Calculated properties

Formula, Space group, Method, Result
MgZnO₂, P-4m2, SCAN, unit cell volume (4 atoms) 46.99 Å³
CuAlCrO₄, C2/c, r2SCAN+U, cell volume 273.3 Å³; number of formula units Z 4
CuPtF₆, Cc, r2SCAN+U, cell volume V (Z = 4) 382.7 Å³
WIr2Rh, Cmcm, HSE06 hybrid DFT, volume of the unit cell (Z = 4) 225.6 Å³
CuAg₂SnTe₄, I-42m, DFT (PBEsol), unit cell volume (Z = 2) 478.3 Å³; volume per atom 29.89 Å³
TaInO₂, P-6m2, SevenNet-0 (machine-learned potential), unit cell volume (Z = 1) 60.48 Å³
Ba₃NiRu₂O₉, P-3m1, r2SCAN+U, cell volume V 194.6 Å³; number of atoms in the cell 15; volume per atom 12.97 Å³
Ca₃Mg₇Au₄, C2/m, r2SCAN meta-GGA, unit-cell volume 639.2 Å³; number of formula units Z 2
LaNbSiO, P4/nmm, r2SCAN meta-GGA, unit cell volume (Z = 2) 160.9 Å³
In₂Sb₄O₈BrCl, I4/mmm, optB88-vdW, cell volume 520.2 Å³; number of formula units Z 2
PbGe₉, Imm2, DFT (PBEsol), unit cell volume 489.6 Å³; number of atoms in the cell 20
BiTiSbO₆, P-31c, r2SCAN meta-GGA, unit-cell volume (Z = 2) 235.1 Å³
Ti4Ir7Ge6, Im-3m, r2SCAN meta-GGA, cell volume 515.4 Å³; number of formula units Z 2
LaBiO₂Te, P2₁/m, MACE-MPA-0 (machine-learned potential), cell volume V 236.8 Å³; number of atoms in the cell 10
TiMn₂ Laves phase, -, DFT (PBE), unit cell volume 152.2 Å³; number of formula units Z 4
In2Ga2PAs3, R3m, PET-OMAD-S (machine-learned potential), unit cell volume (hexagonal axes) 594.9 Å³; number of atoms in the cell 24